Computed values

Compound & Space group & Method & Remark & Total magnetic moment per formula unit [μB] \\
\hline
CaHf$_2$Ir$_3$ & P4/mmm & DFT (r2SCAN) & the magnetic order is undecided & 0.05 \\
Fe$_3$Pt$_2$Ni$_3$ & Pmmm & DFT-PBE & - & 11.14 \\
Ce2AlB9 & Cmmm & DFT (r2SCAN) & the magnetic order is undecided & 1.09 \\
half-Heusler VCoSn & F$\bar{4}$3m & DFT (r2SCAN) & - & 0.00 \\
CoMnPN3 & Cc & r2SCAN+rVV10 & - & 0.00 \\
Ta$_3$SnC & Cmcm & DFT (r2SCAN) & - & 0.00 \\
NaGaPaCl$_6$ & P$\bar{3}$1c & r2SCAN+rVV10 & - & 1.00 \\
Mn$_2$AlO$_3$F & Pnma & PBE+U & - & 0.00 \\